formula; system; theory; remark; result
spinel MgO4Rh2; (110) face, terminated by half a plane of O over half a plane of Rh, half a plane of O and MgRhO2, from the bulk band edges; r2SCAN; -; surface ionization energy 5.7 eV
a-Si0.69Zr0.24B0.07O1.965; -; r2SCAN+rVV10; "a learned potential made the glass; the cells have voids"; "mean Born charge (B) 2.37 e; mean Born charge (O) -1.79 e; mean Born charge (Si) 3.34 e; mean Born charge (Zr) 4.32 e"